Computed values

Q: What does HSE06 give for Rb2NbO3F [I4mm]?
A: The unit cell volume is 233.7 Å³ and the number of atoms in the cell is 14.

Q: What does HSE06+D3(BJ) give for I2Cl [C2]?
A: The unit cell volume is 437.1 Å³ and the number of atoms in the cell is 12.

Q: What does r2SCAN+D3(BJ)-ATM give for Sc5N4 [R-3m]?
A: The unit cell volume (hexagonal axes) is 345.9 Å³ and the number of formula units Z is 3.

Task: estimate the r2SCAN result for YTaO4 [P21/c].
Answer: unit cell volume 157.5 Å³ and number of formula units Z 2

Task: estimate the PET-OMAD-S (machine-learned potential) result for In6PSb5 [P-3m1].
Answer: unit cell volume (Z = 1) 313.9 Å³ and volume per atom 26.16 Å³

Q: What does SevenNet-l3i5 (machine-learned potential) give for CoNiCu10 [C2/m]?
A: The unit cell volume is 279.5 Å³ and the number of atoms in the cell is 24.

Task: estimate the PBE result for CaSnZr2O6 [P4/mmm].
Answer: unit cell volume 143.5 Å³, number of atoms in the cell 10 and volume per atom 14.35 Å³

Task: estimate the PBEsol+D4 result for Li2UN2 [P-3m1].
Answer: unit cell volume 55.48 Å³ and number of formula units Z 1

Q: What does r2SCAN+rVV10 give for As2Se2S [R-3m]?
A: The unit cell volume (hexagonal axes) is 332.1 Å³ and the number of atoms in the cell is 15.

Task: estimate the PBEsol result for GaNbC2 [P63mc].
Answer: unit cell volume 108.0 Å³, number of formula units Z 2 and volume per atom 13.50 Å³

Task: estimate the r2SCAN result for MgCdZn2Te4 [R3m].
Answer: unit cell volume (hexagonal axes, 24 atoms) 755.9 Å³

Task: estimate the r2SCAN+U result for Mg2Mn3O8 [R-3m].
Answer: unit cell volume (hexagonal axes) 412.6 Å³ and number of atoms in the cell 39